Computed values

Compound, Space group, Functional, Result
PdThSe2, P21/c, r2SCAN, unit-cell volume 361.8 Å³; number of formula units Z 4; volume per atom 22.61 Å³
V-Ir-Pd compound VIrPd2, Ama2, r2SCAN, unit cell volume (16 atoms) 226.7 Å³
W-Mo-Pt compound WMo2Pt, P4/mmm, r2SCAN, volume of the unit cell 61.75 Å³; number of atoms in the cell 4
cadmium hafnium nitride (CdHfN2), I41/amd, HSE06, unit-cell volume 203.2 Å³; number of formula units Z 4; volume per atom 12.70 Å³
HgMgSeTe, R3m, PBE, "unit cell volume (hexagonal axes, 12 atoms) 383.4 Å³"
CaTiO3, P4mm, SevenNet-0+D3(BJ) (machine-learned potential), volume of the unit cell 58.78 Å³; number of formula units Z 1; volume per atom 11.76 Å³
Ba-Mg-Al compound BaMgAl, I4/mmm, r2SCAN, unit cell volume 384.5 Å³; number of formula units Z 4
lithium protactinium oxide (LiPa3O8), C2, HSE06, cell volume 305.8 Å³; number of atoms in the cell 24; volume per atom 12.74 Å³
Co-Ni compound Co7Ni, Fm-3m, r2SCAN, unit-cell volume 344.0 Å³; number of atoms in the cell 32
lithium selenide (LiSe), Cmce, PET-OMat-S (machine-learned potential), unit cell volume (16 atoms) 314.0 Å³; volume per atom 19.62 Å³
La-Au-Sn compound La2Au3Sn, Pmm2, r2SCAN, cell volume V (6 atoms) 151.0 Å³
Ga(IO3)3 (gallium iodate), P63, r2SCAN, cell volume V 383.0 Å³; number of atoms in the cell 26
Zn2STe, R3m, RPBE, conventional cell volume (hexagonal axes) 315.7 Å³; number of atoms in the cell 12
cesium zinc manganese oxide (Cs2ZnMnO4), Pc, r2SCAN+U, unit-cell volume 289.0 Å³; number of formula units Z 2
yttrium palladium silicide (YPd2Si2), I4/mmm, r2SCAN, volume of the unit cell (Z = 2) 169.6 Å³
plutonium tantalum oxide (PuTa4O11), P6322, r2SCAN+U, volume of the unit cell (Z = 2) 418.2 Å³
Sn, Fm-3m, WC, cell volume V 106.3 Å³; number of atoms in the cell 4; volume per atom 26.57 Å³
Heusler Co2MnSi, Fm-3m, AM05, volume of the conventional unit cell 172.0 Å³; number of atoms in the cell 16; volume per atom 10.75 Å³
Sn3S2Se, C2/c, PBEsol, unit-cell volume (Z = 4) 586.0 Å³
lutetium nickel germanide (Lu2NiGe3), P6/mmm, r2SCAN, cell volume V (Z = 2) 222.7 Å³
Hf3Pd12Cd, P4/mmm, r2SCAN, cell volume V 253.3 Å³; number of formula units Z 1; volume per atom 15.83 Å³
NiSnO3 (nickel stannate), R3c, r2SCAN+U, unit cell volume (hexagonal axes) 330.9 Å³; number of formula units Z 6
Ti-V-Ir compound Ti2VIr3, Pmmm, r2SCAN, unit cell volume 174.1 Å³; number of atoms in the cell 12
Ta-Ru-Cu compound TaRu2Cu, Fm-3m, r2SCAN, cell volume 226.5 Å³; number of atoms in the cell 16; volume per atom 14.16 Å³
SnAu2GeAs2, P1, r2SCAN, unit cell volume 141.2 Å³; number of formula units Z 1
SrZnGeO4, I-4, HSE06, unit cell volume 204.1 Å³; number of formula units Z 2; volume per atom 14.58 Å³
rubidium copper chloride (RbCu2Cl3), Cmc21, HSE06, unit cell volume (Z = 4) 622.6 Å³
cesium lanthanum telluride (CsLaTe2), R-3m, LDA, "unit cell volume (hexagonal axes, 12 atoms) 488.5 Å³"
Tm-Pd-Sn compound TmPdSn, P-62m, PBE, volume of the unit cell (9 atoms) 193.3 Å³
Ti-Hf-Al compound Ti6HfAl, P-6m2, mBEEF, volume of the conventional unit cell (Z = 1) 139.0 Å³
Ga4InP4Sb, Cm, HSE06, conventional cell volume 458.6 Å³; number of formula units Z 2
cobalt indium oxide (Co2In2O5), P63/mmc, PBE+U, unit cell volume 240.8 Å³; number of formula units Z 2; volume per atom 13.38 Å³